DFT results

Within PBEsol, Cd2Cl12KRbRu2 (C2) is found to have a unit cell volume of 1021 Å³, a number of atoms in the cell of 36 and a volume per atom of 28.37 Å³.
Al3Cu (P4/mmm) was studied in PBE, where its unit cell volume equals 60.32 Å³ and its number of atoms in the cell equals 4.
Within r2SCAN, CaGaLaO4 (Cmc2_1) is found to have a unit cell volume of 358.1 Å³ and a number of formula units Z of 4.
Sb2Sr2Zn (Cmc2_1) was studied in PET-MAD-S 1.6+D3(BJ) (machine-learned potential), where its unit cell volume equals 625.5 Å³ and its number of formula units Z equals 4.
Within PET-OMat-S (machine-learned potential), InGa2Al3N6 (Cm) is found to have a unit cell volume of 283.9 Å³, a number of formula units Z of 2 and a volume per atom of 11.83 Å³.
Within r2SCAN, Al2Ni3V (P4/mmm) is found to have a unit cell volume (Z = 1) of 71.40 Å³.
Au2AgSb (P4/mmm) was studied in SevenNet-l3i5 (machine-learned potential), where its unit cell volume (Z = 1) equals 92.09 Å³ and its volume per atom equals 23.02 Å³.
YOs2 (Fd-3m) was studied in HISS, where its unit cell volume (Z = 8) equals 421.6 Å³.
ferroelectric LN (R3c) was studied in PBEsol, where its unit cell volume (hexagonal axes, Z = 6) equals 315.2 Å³.
Within LDA, AlAsGaP (I-4m2) is found to have a unit cell volume of 273.4 Å³, a number of formula units Z of 4 and a volume per atom of 17.09 Å³.
Within PBEsol, half-Heusler BiCuMg is found to have a unit cell volume (12 atoms) of 254.4 Å³.
Within vdW-DF2, F3O4PSn3 (R3) is found to have a unit cell volume (hexagonal axes, 33 atoms) of 618.8 Å³ and a volume per atom of 18.75 Å³.
In6N5P (P3m1) was studied in PBE+D3, where its unit cell volume equals 206.9 Å³, its number of atoms in the cell equals 12 and its volume per atom equals 17.24 Å³.
Within r2SCAN, InGaWO6 (P-31c) is found to have a unit cell volume (18 atoms) of 204.7 Å³.
Sn2SSe3 (Pm) was studied in r2SCAN+D3(BJ), where its unit cell volume equals 153.0 Å³, its number of formula units Z equals 1 and its volume per atom equals 25.50 Å³.
Within rMS-RPBEl, ScRuZn5 (P4/mmm) is found to have a unit cell volume of 118.3 Å³, a number of atoms in the cell of 7 and a volume per atom of 16.91 Å³.
Within r2SCAN, SbV2 (I4/mmm) is found to have a unit cell volume (Z = 4) of 218.6 Å³.
Within HSEsol, Mg2GaSbO6 (R3) is found to have a unit cell volume (hexagonal axes) of 308.7 Å³ and a number of formula units Z of 3.
Within r2SCAN, Al5As5Ge2O24 (P1) is found to have a unit cell volume (36 atoms) of 492.5 Å³.
Within r2SCAN+rVV10, K3Ca2PaSe6 (C2/m) is found to have a unit cell volume (24 atoms) of 701.5 Å³.
Ta3Ni4 (I4/mmm) was studied in PBEsol, where its unit cell volume equals 189.3 Å³, its number of formula units Z equals 2 and its volume per atom equals 13.52 Å³.
Within optB88-vdW, FeIn4 (Im-3m) is found to have a unit cell volume of 242.6 Å³, a number of formula units Z of 2 and a volume per atom of 24.26 Å³.
Within r2SCAN+rVV10, MgO4Te (P2/c) is found to have a unit cell volume of 130.8 Å³ and a number of formula units Z of 2.
Within PET-OMat-S (machine-learned potential), Ag3Pt4W (I4/mmm) is found to have a unit cell volume (Z = 2) of 260.9 Å³.
Within LAK, bismuth oxyselenide (I4/mmm) is found to have a unit cell volume of 195.5 Å³ and a number of atoms in the cell of 10.
CdSe4Te2Zn5 (P31m) was studied in Stillinger-Weber (force field), where its unit cell volume equals 306.1 Å³ and its number of formula units Z equals 1.
anti-NiAs-type niobium mononitride was studied in PBE, where its unit cell volume equals 44.45 Å³, its number of formula units Z equals 2 and its volume per atom equals 11.11 Å³.
AgAl3In2Ti2 (Pmmm) was studied in MACE-MPA-0 (machine-learned potential), where its unit cell volume (Z = 1) equals 140.4 Å³.
Within mBEEF, SrHfO3 (Cmcm) is found to have a unit cell volume of 269.5 Å³ and a number of atoms in the cell of 20.
ClFNa2 (P4/mmm) was studied in PBE, where its unit cell volume equals 74.91 Å³, its number of formula units Z equals 1 and its volume per atom equals 18.73 Å³.
AlH2K (Cmcm) was studied in r2SCAN, where its unit cell volume equals 308.8 Å³ and its number of atoms in the cell equals 16.
Ba3Cd2MgO6 (C2) was studied in r2SCAN, where its unit cell volume equals 446.4 Å³ and its number of atoms in the cell equals 24.